Calculated properties

According to DFT (r2SCAN), IrTcCeSi2 (space group #119) has a unscreened plasma energy of free electrons of 2.74 eV, a least unscreened plasma energy over polarisations of 2.28 eV, a lowest plasmon of 16.77 eV, a sunlight absorbed by an opaque piece of 48 %, a daylight through a 10 nm film of 26 % and a width of hyperbolic range of 0.00 eV.